Calculated properties

Q: What does r²SCAN+rVV10 give for Mn₂Cd₃Te₅ (I4̄m2, #119)?
A: The magnetic moment is 0.00 Bohr magnetons per atom.

Q: What does DFT-r2SCAN give for a neutral He interstitial in aluminum antimonide (AlSb) (P4₂/mnm, #136) (supercell size: 32 atoms)?
A: The greatest distance moved by any host atom is 0.193 Å.

Q: What does DFT-r2SCAN give for LiRb₂AsO₄ (Cmc2₁, #36)?
A: The computed direct band gap is 4.62 eV.

Task: estimate the DFT-r2SCAN result for Co-site Cu (next to 4 B, 2 Co and 9 Fe) in NiCo₄Fe₃B₄ (Amm2, #38) (1/12 substitution).
Answer: cell length a 7.059 Å, unit-cell parameter b 4.163 Å, c 7.216 Å, avg. dopant–NN distance (15 neighbors) 2.494 Å and ΔV/V (per-atom volumes) 0.302 %

Task: estimate the r²SCAN+rVV10 result for RhNi₂Cs₂S₄ (Fmmm, #69).
Answer: Bader volume averaged over Cs sites 34.4 Å^3, Bader volume averaged over Ni sites 13.2 Å^3, Bader volume averaged over Rh sites 19.4 Å^3 and Bader volume averaged over S sites 25.4 Å^3

Q: What does DFT-r2SCAN give for InSc₂K₃O₆ (C2/m, #12)?
A: The electric field gradient Vzz at Sc is 2.71 ×10²¹ V/m², the EFG asymmetry (Sc) is 0.01, the magnitude of e²qQ/h at the Sc site is 14.4 MHz, the highest Sc NQR frequency is 3.09 MHz, the electric field gradient Vzz at In is 6.16 ×10²¹ V/m² and the EFG asymmetry (In) is 0.02.

Task: estimate the r²SCAN+rVV10 result for C₁₈H₃₂CuN₂O₈P₂ (P1̄, #2).
Answer: magnetic moment on the nitrogen atom 0.05 μB and magnetic moment on the copper atom 0.70 μB

Task: estimate the DFT-r2SCAN result for the (001) MnP-type iron monophosphide surface (terminated by P over Fe).
Answer: outward displacement of the outermost P atoms relative to the slab centre 0.05 Å

Task: estimate the DFT-HSE06 result for V₇Ta (I4/mmm, #139) (P = 12 GPa).
Answer: computed bandgap 0.00 eV

Task: estimate the r²SCAN+rVV10 shifted to the HSE06 gap result for BiCaLi (Pnma, #62).
Answer: zero-frequency electronic refractive index 3.21, high-frequency relative permittivity 10.3, RI at 589 nm 4.14, birefringence in the long-wavelength limit 0.041, birefringence at a wavelength of 589 nm 0.212 and direct absorption edge (α = 1 μm⁻¹) 1.68 eV

Task: estimate the r²SCAN+U shifted to the HSE06 gap result for RuCrSr₂O₆ (C2/m, #12).
Answer: computed absorption onset relative to the band gap 0.26 eV, direct absorption edge (α = 10 μm⁻¹) 2.48 eV, α at 589 nm (direct transitions only) 0.0064 per μm and photovoltaic efficiency limit of a 0.5 μm film from direct optical transitions 15.3 %

Task: estimate the DFT-HSE06 result for magnesium cyanamide (MgCN₂) (R3̄m, #166) ((112̄0) plane strained biaxially by -1%).
Answer: cell volume per atom 10.8 Å³ per atom

Task: estimate the DFT-r2SCAN result for Ti₁₃Si₃B₂₀ (P6̄m2, #187).
Answer: magnetic moment 0.00 Bohr magnetons per atom

Task: estimate the DFT-r2SCAN result for Al₂Pd₂Sr (P4/nmm, #129).
Answer: bandwidth of hyperbolic dispersion 0.00 eV, CIE 1976 a,b chroma 11, color coordinate L* 88, a* -5, CIELAB yellow-blue coordinate b* 9 and minimum plasma frequency over polarization directions 3.66 eV

Q: What does DFT-r2SCAN give for Sr2Ag3Sn2 (C2/m)?
A: The elastic constant C44 is 29.6 GPa, the elastic constant C55 is 19.4 GPa, the elastic constant C66 is 25.7 GPa, the elastic constant C15 is 0.2 GPa, the elastic constant C25 is -3.8 GPa and the elastic constant C35 is -3.3 GPa.

Task: estimate the r²SCAN with HSE06 band edges result for a Ga self-interstitial in chalcopyrite copper gallium sulfide (optimal growth conditions for forming the defect).
Answer: formation energy at the VBM for charge state +2 1.92 eV, formation energy at the VBM for charge state +1 2.26 eV, formation energy at the VBM for charge state 0 4.20 eV, formation energy at the VBM for charge state -1 5.57 eV and formation energy at the VBM for charge state -2 7.92 eV